DFT results

calcium selenogallate (CaGa2Se4) (Cccm)
functional: r²SCAN+rVV10
shortest Ga–Se distance: 2.39 Å
shortest Ca–Se distance: 3.12 Å

La2PdIn8 (P4/mmm)
functional: DFT (r2SCAN)
shortest Pd–In distance: 2.81 Å
dNN(In–In): 2.99 Å
shortest La–In distance: 3.32 Å

La7Co2In2 (Cmmm)
functional: DFT (r2SCAN)
shortest La–Co distance: 2.71 Å
dNN(In–In): 2.80 Å

MgPd4Zn2Ge (P4/mmm)
functional: DFT (r2SCAN)
shortest Pd–Ge distance: 2.63 Å
shortest Pd–Zn distance: 2.63 Å
shortest Mg–Pd distance: 2.70 Å

Ta2Nb5Co6 (R-3m)
functional: DFT (r2SCAN)
dNN(Co–Co): 2.42 Å
shortest Nb–Co distance: 2.54 Å
shortest Ta–Co distance: 2.66 Å
shortest Ta–Nb distance: 2.75 Å

C15H13Br2CoN5S (P-1)
functional: r²SCAN+rVV10
shortest C–H distance: 1.08 Å
shortest C–N distance: 1.15 Å
dNN(N–N): 1.31 Å
dNN(C–C): 1.39 Å
shortest C–S distance: 1.71 Å
shortest Co–N distance: 1.94 Å

NdCu2In (Fm-3m)
functional: DFT (r2SCAN)
shortest Cu–In distance: 2.92 Å
shortest Nd–Cu distance: 2.92 Å

Fe6AlSi5 (Immm)
functional: DFT (r2SCAN)
shortest Fe–Si distance: 2.35 Å
shortest Fe–Al distance: 2.40 Å

BaCrN3 (Cmcm)
functional: DFT (r2SCAN)
dNN(N–N): 1.29 Å
shortest Cr–N distance: 1.78 Å
shortest Ba–N distance: 2.86 Å

Ca2Au2AsP (P-6m2)
functional: DFT (r2SCAN)
shortest Au–As distance: 2.51 Å
shortest Au–P distance: 2.51 Å
shortest Ca–Au distance: 3.18 Å

La3Rh8Au (R-3m)
functional: DFT (r2SCAN)
dNN(Rh–Rh): 2.61 Å
shortest Rh–Au distance: 2.79 Å
shortest La–Rh distance: 3.06 Å

Pd3Pt4Cu (C2/m)
functional: DFT (r2SCAN)
shortest Pd–Cu distance: 2.69 Å
dNN(Pt–Pt): 2.69 Å
shortest Pd–Pt distance: 2.71 Å
shortest Pt–Cu distance: 2.73 Å